DFT results

Compound & Space group & Method & Remark & Result \\
\hline
CeCuPb & P6$_3$/mmc, #194 & r2SCAN & doubtful: it relaxed to a cell whose proportions differ from the given one's by over 8%; other calculations of this phase find no net moment & total spin moment per formula unit 1.05 μB \\
In2PSBr & P3m1 & r²SCAN+rVV10 & - & total magnetization per formula unit 0.00 Bohr magnetons \\
WFe2ScN & P4/mmm & r²SCAN+SOC & - & magnetic moment 0.00 μB/formula unit \\
GdMo$_2$SbO$_9$ & C2/c, #15 & r2SCAN & the magnetic order is undecided & total spin moment 7.00 μB per formula unit \\